Calculated properties

CaAu4Al8Si (space group P4mm) | DFT (r2SCAN) | formation enthalpy -0.52 eV per atom
SnGeS3 (space group P21/c) | r²SCAN+rVV10 | formation enthalpy -0.45 eV per atom
CoNiGa2 (space group Fm-3m) | DFT (r2SCAN) | formation enthalpy -0.28 eV per atom
Li4In6Se11 (space group C2) | r²SCAN+rVV10 | formation enthalpy -0.93 eV per atom
LaSmZr2O7 (space group Imma) | DFT (r2SCAN) | formation enthalpy -3.79 eV per atom
tetragonal spinel CuCr2O4 | r²SCAN+U | formation enthalpy -1.92 eV per atom; vs measured: formation enthalpy -1.9149 eV/atom (tetragonal, 298 K)
CsTmZnTe3 (space group Cmcm) | vdW-DF3-opt2 | formation enthalpy -1.09 eV per atom
La2Si (space group Cmcm) | SevenNet-l3i5 (machine-learned potential) (remark: doubtful: it relaxed to a cell whose proportions differ from the given one's by over 8%) | formation enthalpy -0.51 eV per atom
Cr3MnAl2 (space group P4mm) | DFT (r2SCAN) | formation enthalpy 0.01 eV per atom
Li2Ga2S3Se (space group C2) | DFT (PBEsol) | formation enthalpy -1.01 eV per atom
YAg8Al7Te16 (space group I-4) | HSEsol | formation enthalpy -0.51 eV per atom
C28H26N2O4Ti (space group C2) | r²SCAN+rVV10 | formation enthalpy -0.18 eV per atom
Na2SnO3 (space group C2/c) | SevenNet-l3i5 (machine-learned potential) | formation enthalpy -1.66 eV per atom; vs measured: Na2SnO3 (phase not stated): formation enthalpy -1154 kJ/mol, or -1.993 eV/atom
K4CeDy3S8 (space group R-3m) | r²SCAN+rVV10 | formation enthalpy -2.19 eV per atom
Bi5O7I (space group Ibca) | r²SCAN+rVV10 | formation enthalpy -1.32 eV per atom
LaIn3 (space group Pm-3m) | DFT (r2SCAN) | formation enthalpy -0.59 eV per atom; vs measured: formation enthalpy -209 kJ/mol (AuCu3 type, 298 K, calorimetry)